DFT results

Within LDA, IrAsSe (space group P213) is found to have an average volume per atom of 17 A^3/atom. YAlSi (yttrium aluminum silicide) (space group Cmcm) was studied in r²SCAN, where its magnetic moment equals 0.0 μB/atom. Within PBEsol, defect chalcopyrite CdGa2S4 is found to have an elastic tensor component C13 of 34.64 GPa, an elastic tensor component C33 of 58.53 GPa, an elastic tensor component C44 of 34.16 GPa, an isotropic Poisson ratio (VRH) of 0.266, a polycrystalline longitudinal elastic wave velocity vl of 4.195 km/s and a polycrystalline transverse sound velocity of 2.367 km/s. Within GW (G₀W₀@PBEsol), CdBe3F8 (cadmium beryllium fluoride) (space group C2/m) is found to have a calculated minimum direct energy gap of 8.953 eV. Within r²SCAN, Fe5B2 (space group C2/c) is found to have a magnetic moment of 1.7 μB/atom. Within PBEsol, InBN2 (space group P-4m2) (remark: without LO-TO splitting) is found to have a highest-frequency Γ mode without LO–TO splitting of 881 1/cm. BaCo2Ga9 intermetallic (space group P6/mmm) was studied in r²SCAN, where its average volume per atom equals 17 A^3/atom. Within PBEsol, Reuss's bound at 300 K, CaB2O4 (space group C2/c) is found to have a bulk modulus in the Reuss approximation at 300 K calculated with the PBEsol functional of 64 GPa.